Crystal; Symmetry; lab value; Theory; Remark; Result
Bi3InSe6; Cmc21; -; r²SCAN+rVV10 and r²SCAN; -; "maximum effective transverse piezoelectric coefficient e31,f 3.42 C/m²; highest figure of merit for piezoelectric energy harvesting 8.4 GPa"
Mg3BeN2O; P4/mmm; -; PBEsol; -; min. optical phonon freq. at Γ (imag. as negative) 179.1 cm-1
NaAlO2; Pbca; NaAlO2 (Pna21): refractive index = 1.566 (at 589 nm); r²SCAN, of the electrons alone, at long wavelengths; -; "optical anisotropy Δn 0.001; index of refraction 1.590"
FeAsP; Pmn21; -; r2SCAN; signs depend on the cell's orientation; "linear EO (Pockels) coefficient r23 -0.86 pm/V; linear EO (Pockels) coefficient r33 -0.64 pm/V; linear EO (Pockels) coefficient r13 -0.62 pm/V; linear EO (Pockels) coefficient r42 -0.45 pm/V; linear EO (Pockels) coefficient r51 -0.21 pm/V"